Simulation summary

When Ba4Pd2Pt (space group I-42d) is calculated with r²SCAN, the E_above_hull is 36 meV per atom, the atomization energy per atom is 3.76 eV/atom, the electronic DOS g(EF) is 0.44 per eV per atom, the Sommerfeld constant without mass enhancement is 7.28 mJ/(mol K²), the density is 6.84 g/cm^3 and the ΔEf with SOC is -0.586 eV/atom.
When TbCOB (Ca4TbO(BO3)3) (space group Cm) is calculated with r²SCAN, the lattice vibrational entropy at 50 K is 23 J/(mol K), the lattice vibrational entropy at 100 K is 83 J/(mol K), the lattice vibrational entropy at 200 K is 214 J/(mol K), the lattice vibrational entropy at 298 K is 326 J/(mol K), the lattice vibrational entropy at 600 K is 572 J/(mol K) and the lattice vibrational entropy at 1000 K is 783 J/(mol K).
We ran r2SCAN+rVV10 on non-crystalline Zr0.56Hf0.23La0.13Si0.08Ox (remark: a learned potential made the glass) and found that its lattice vibrational entropy at room temperature is 2.37 k_B per atom and its ZPVE is 68.7 meV per atom.
When GaSiSe (space group R-3m) is calculated with r2SCAN+rVV10, the lattice vibrational entropy at 50 K is 9.3 J/(mol K), the lattice vibrational entropy at 100 K is 29.1 J/(mol K), the lattice vibrational entropy at 200 K is 63.9 J/(mol K), the lattice vibrational entropy at 298 K is 89.1 J/(mol K), the lattice vibrational entropy at 600 K is 138.0 J/(mol K) and the lattice vibrational entropy at 1000 K is 175.5 J/(mol K).
When Sc2Mn4SiGeC2 (space group Amm2) (+2.25% shear strain between [100] and [001]) is calculated with PBEsol+DMFT, the electronic specific-heat coefficient γ is 84.76 mJ/(mol K²).
When V3Ni7 (space group C2/m) is calculated with r2SCAN, harmonic, at constant volume, the r2SCAN harmonic phonon heat capacity at 298 K is 228 J/(mol K).
We ran r²SCAN on LaIr2Ga5 (space group Immm) and found that its E_above_hull is 54 meV per atom, its atomization energy per atom is 4.70 eV/atom, its electronic DOS g(EF) is 0.39 per eV per atom, its Sommerfeld constant without mass enhancement is 7.36 mJ/(mol K²), its density is 9.79 g/cm^3 and its ΔEf with SOC is -0.644 eV/atom.
When VPd12Zn3 (space group P4/mmm) is calculated with r²SCAN, the E_above_hull is 37 meV per atom, the atomization energy per atom is 3.96 eV/atom, the electronic DOS g(EF) is 0.93 per eV per atom, the Sommerfeld constant without mass enhancement is 35.0 mJ/(mol K²) and the density is 10.9 g/cm^3.
When AgZnAl2 (space group P2/m) is calculated with r²SCAN, the E_above_hull is 44 meV per atom, the atomization energy per atom is 2.87 eV/atom, the electronic DOS g(EF) is 0.29 per eV per atom, the Sommerfeld constant without mass enhancement is 2.76 mJ/(mol K²) and the density is 5.92 g/cm^3.
When BaTeSe (space group Amm2) is calculated with r2SCAN+rVV10, the E_above_hull is 103 meV per atom, the atomization energy per atom is 3.97 eV/atom, the electronic DOS g(EF) is 0.21 per eV per atom, the Sommerfeld constant without mass enhancement is 1.47 mJ/(mol K²), the density is 5.64 g/cm^3 and the ΔEf with SOC is -1.490 eV/atom.
When ScHf2Pd9 (space group P4/mmm) is calculated with r²SCAN, the E_above_hull is 0.0 meV per atom, the atomization energy per atom is 5.37 eV/atom, the electronic DOS g(EF) is 0.12 per eV per atom, the Sommerfeld constant without mass enhancement is 3.5 mJ/(mol K²), the density is 11.96 g/cm^3 and the ΔEf with SOC is -0.897 eV/atom.
When TaTi (space group P-6m2) (1 + 1 superlattice) is calculated with PBEsol+DMFT, the electronic specific-heat coefficient γ is 7.818 mJ/(mol K²).
We ran r²SCAN on Sc2RhPt (space group Fm-3m) and found that its E_above_hull is 21 meV per atom, its atomization energy per atom is 5.97 eV/atom, its electronic DOS g(EF) is 0.54 per eV per atom, its Sommerfeld constant without mass enhancement is 5.04 mJ/(mol K²), its density is 9.40 g/cm^3 and its ΔEf with SOC is -1.164 eV/atom.
When MgMoRu2 (space group Fm-3m) is calculated with r²SCAN, the E_above_hull is 0.0 meV per atom, the atomization energy per atom is 5.09 eV/atom, the electronic DOS g(EF) is 0.16 per eV per atom, the Sommerfeld constant without mass enhancement is 1.48 mJ/(mol K²) and the density is 9.24 g/cm^3.
When Cs3Pu4Br12 (space group Im-3) is calculated with r2SCAN+U, the E_above_hull is 2 meV per atom, the electronic DOS g(EF) is 0.67 per eV per atom, the Sommerfeld constant without mass enhancement is 29.8 mJ/(mol K²), the density is 4.75 g/cm^3 and the DOS at EF with SOC is 0.85 per eV per atom.
We ran r²SCAN on VNi4Ir (space group Cmcm) and found that its E_above_hull is 73 meV per atom, its atomization energy per atom is 5.22 eV/atom, its electronic DOS g(EF) is 0.72 per eV per atom, its Sommerfeld constant without mass enhancement is 10.20 mJ/(mol K²), its density is 11.55 g/cm^3 and its ΔEf with SOC is -0.153 eV/atom.